DFT results

| Formula | Symmetry | Functional | Remark | Net moment per formula unit [μB] |
|---|---|---|---|---|
| manganese(II) tungstate | I4_1/a | r2SCAN+U | - | 0.00 |
| A-type cerous oxide | - | revTPSS | - | 2.0 |
| MoSiO4 | Cmmm | DFT (LDA) | - | 0.00 |
| Fe3Mn | P4/mmm | DFT (r2SCAN) | other calculations of this phase find no net moment | 8.14 |
| CdSiTe3 | P-31m | r2SCAN+D4 | - | 0.00 |
| N4S4F4 | P-42_1c | r2SCAN+D4 | - | 0.00 |
| Pt2Pd3Mn3 | Cmmm | DFT (r2SCAN) | - | 4.25 |
| ThTlF5 | P2_1/c | DFT (r2SCAN) | - | 0.00 |
| WTa31Li32O64 | Cm | DFT (r2SCAN) | the magnetic order is undecided | 1.00 |
| Bi5AgLa6 | C2/m | DFT (r2SCAN) | - | 0.00 |
| α-IrV | - | PBE+D3 | - | 0.00 |
| Ni9Pt2Pd | P4/mmm | DFT (PBE) | - | 7.18 |
| Bi2MgI2 | R-3m | r2SCAN+rVV10 | - | 0.00 |
| vacancy-ordered double perovskite rubidium hexabromostannate(IV) | - | DFT (r2SCAN) | - | 0.00 |
| Sn2CsBr5 | I4/mcm | r2SCAN+rVV10 | - | 0.00 |
| NdLuO2 | R-3m | rMS-RPBEl | another spin order may be lower | 3.85 |
| AuK2As | Cmcm | DFT (r2SCAN) | - | 0.00 |
| TaRuCoAl | Pmmm | DFT (PBEsol) | another spin order may be lower | 0.68 |
| Ir2MgSr3O9 | P-3m1 | DFT (r2SCAN) | - | 0.00 |
| Pd2Mn | C2/m | DFT (r2SCAN) | - | 0.00 |
| V2Sc4O9 | P-3c1 | r2SCAN+U | - | 0.00 |
| silver copper selenide | P4/nmm | DFT (r2SCAN) | - | 0.00 |
| Tl5Sb2Br12 | C2/m | r2SCAN+rVV10 | - | 0.00 |
| TiMg4Cu2O8 | I4/mmm | r2SCAN+rVV10 | the magnetic order is undecided | 0.00 |